With DFT-r2SCAN, we obtain for the thallium cadmium iodide TlCdI₃ (space group Pnma) a conventional cell volume (Z = 4) of 752.6 Å³.